Calculated properties

Within DFT-r2SCAN, LaYCu₂Ge₂ (P-3m1) is found to have a size of the Ge NMR quadrupolar coupling C_Q of 2.57 MHz and a highest ν_NQR(Ge) of 0.428 MHz. Within DFT-r2SCAN, Y3Cu4Si4 (Immm) is found to have an imaginary part of the interband dielectric function at 0.5 eV of 35, an imaginary part of the interband dielectric function at 0.75 eV of 18, an imaginary part of the interband dielectric function at 1 eV of 15, an imaginary part of the interband dielectric function at 1.25 eV of 15, an imaginary part of the interband dielectric function at 1.5 eV of 18 and an imaginary part of the interband dielectric function at 2 eV of 18. LaAu₂Ga₂ (I4/mmm) was studied in DFT-r2SCAN (remark: metallic, and in good metals electrons carry most of the heat), where its bulk/shear modulus ratio equals 3.45, its longitudinal sound velocity equals 3.62 km/s, its shear sound velocity equals 1.66 km/s, its v_m equals 1.87 km/s, its characteristic Debye temperature Θ equals 201 K and its minimum phonon thermal conductivity equals 0.51 W/(m·K). LaY₂Bi₃ (Immm) was studied in r2SCAN+rVV10, where its resistivity–mean free path product along the worst axis equals 99.1 ×10⁻¹⁶ Ω m². Lu₅Y₃O₁₂ (I2₁2₁2₁) (at 300 K) was studied in DFT-r2SCAN, where its phonon thermal conductivity along the a axis equals 11 W/(m·K), its lattice thermal conductivity κ_l in the b direction equals 11 W/(m·K) and its lattice part of the thermal conductivity along c equals 11 W/(m·K). Within DFT-r2SCAN, Y₄ScAl₂ (R-3m) is found to have a lightness in the CIE L*a*b* color space of 74, a color coordinate a* of 4, a CIELAB b* (+ yellow, − blue) of 3 and a chroma C* of 5. The 121Sb Mössbauer spectrum of Pd3In2Sb2 (P21/c) was studied in DFT-r2SCAN, where its Sb Mössbauer isomer shift with respect to InSb equals -0.65 mm/s, its Mössbauer quadrupole coupling of antimony equals -9.08 mm/s, its Sb-site V_zz equals 20.7 ×10²¹ V/m² and its EFG asymmetry (Sb) equals 0.12. Within r2SCAN with HSE06 band edges, Li on Ca's site in Ca4GeN4 (P21/c) (site 4e at 0.42 0.24 0.46) is found to have a zero-phonon line energy E_ZPL for capture of an electron by the defect with charge 0 of 1.78 eV, a relaxation energy E_rel (electron capture, initial charge 0) of 0.59 eV, a mean phonon energy of the q → q − 1 electron-capture transition with q = 0 of 49 meV, a lower limit on the Huang–Rhys factor for electron capture by a center of charge 0 of 12.2, a classical ΔE_b for nonradiative electron capture at charge 0 of 0.59 eV and a luminescence band maximum for radiative capture of an electron by the defect with charge 0 of 1.19 eV. Within r2SCAN+rVV10, amorphous Al63Si37 oxide (remark: a learned potential made the glass) is found to have a mass density of 2.808 g/cc, a tensile modulus of 107.370 GPa, a cation coordination number (mean) of 4.281, an average bond length of 1.740 angstrom and an energy of formation of -3.089 eV per atom. ZrB₁₂(111)/TlSbTe₂(01-12), lattice match 2 was studied in r2SCAN+rVV10, where its shortest distance across the interface equals 2.21 angstrom and its potential step due to the interface dipole equals 1.21 eV. Within r2SCAN+rVV10, InGa4I5 (Immm) is found to have an electron band mass of 0.30 m0. Li₂PtAl (F-43m) was studied in DFT-r2SCAN, where its average QTAIM atomic volume of Li equals 3.2 Å³, its average QTAIM atomic volume of Pt equals 37.9 Å³ and its average QTAIM atomic volume of Al equals 9.9 Å³. TaIrPdNi (I-4m2) was studied in DFT-PBEsol, where its formation energy from the elements equals -0.45 eV per atom. A Se vacancy in Mg₃HgSe₄ (P-43m) (in the growth that favours it most) was studied in r2SCAN+rVV10 with HSE06 band edges (remark: further charges may be stable), where its formation energy (E_F = E_g/2) equals 2.34 eV. Within r2SCAN+U, Sr3Mn2RuO9 (P-3m1) is found to have a real part of the dielectric constant at a wavelength of 633 nm of 6.2 and an imaginary relative permittivity (2nk) at 633 nm of 3.6. Within DFT-HSE06, VF₃ (P2₁/c) is found to have a magnitude of the largest V magnetic moment within atomic spheres of 1.53 μ_B. B1 KCl was studied in DFT-PBEsol, where its long-wavelength transverse optical (TO) phonon frequency equals 138 1/cm. When KCl (Fm-3m) is measured, the zone-centre TO phonon is 142 cm⁻¹ (infrared reflectivity oscillator fit). Within DFT-HSE06, Mg₂CoNpO₆ (R3) is found to have a magnitude of the largest Co magnetic moment within atomic spheres of 2.60 μ_B and a magnitude of the largest Np magnetic moment within atomic spheres of 1.12 μ_B. Within r2SCAN+SOC, mobile electrons in BaSr₂As₄ (Fdd2) (remark: The undoped crystal's own electrons and holes change the coefficient by 10 μV/K or more up to 10¹⁹ per cm³ at 900 K, and the second set's often at heavier doping and lower temperature too. Those values hang on the gap, and on giving electrons and holes the same relaxation time. r2SCAN usually makes a gap too narrow. HSE06 gives these bands a gap of 1.11 eV) is found to have a thermoelectric power (TEP) at 900 K with doping of 1e+18 per cubic centimetre of -394 μV K⁻¹, a thermoelectric power (TEP) at 900 K with doping of 1e+19 per cubic centimetre of -410 μV K⁻¹, a thermoelectric power (TEP) at 900 K with doping of 1e+20 per cubic centimetre of -236 μV K⁻¹ and a thermoelectric power (TEP) at 900 K with doping of 1e+21 per cubic centimetre of -98 μV K⁻¹. A S vacancy in NdCuS₂ (P2₁/c) (site 4e at 0.41 0.12 0.72, in the growth that favours it most) was studied in r2SCAN with HSE06 band edges, where its ΔE_f(q = +2) with the Fermi energy at the VBM equals 0.61 eV, its ΔE_f(q = +1) with the Fermi energy at the VBM equals 1.80 eV, its ΔE_f(q = 0) with the Fermi energy at the VBM equals 2.65 eV, its ΔE_f(q = -1) with the Fermi energy at the VBM equals 4.54 eV and its ΔE_f(q = -2) with the Fermi energy at the VBM equals 6.55 eV. La₂Ga₂Al (P4/mbm) was studied in DFT-r2SCAN, where its La 5d PDOS at E_F (states/eV/La atom) equals 0.88, its La 4f PDOS at E_F (states/eV/La atom) equals 0.097, its Ga 4s PDOS at E_F (states/eV/Ga atom) equals 0.047, its Ga 4p PDOS at E_F (states/eV/Ga atom) equals 0.63 and its Al 3p PDOS at E_F (states/eV/Al atom) equals 0.25. Within DFT-r2SCAN, CaNi₆Zn₆ (Immm) is found to have a λ at the reflectance dip of 420 nm and a reflectivity at the dip of 48 %. Cs3Pb2(CO3)3I (C2/m) was studied in r2SCAN shifted to the HSE06 gap+SOC, where its refractive index at 589 nm nearly normal to the bc plane equals 1.77, its refractive index for 589 nm light polarised parallel to the b-axis equals 1.82 and its n(589 nm) at 6° from c equals 1.89. Within SevenNet-0 (machine-learned potential), Ta₅Cr₄ (I4/mmm) is found to have an elastic stiffness coefficient c11 of 241.9 GPa, an elastic stiffness coefficient c12 of 203.2 GPa, an elastic stiffness coefficient c13 of 205.3 GPa, an elastic stiffness coefficient c33 of 293.3 GPa and an elastic stiffness coefficient c44 of 20.48 GPa.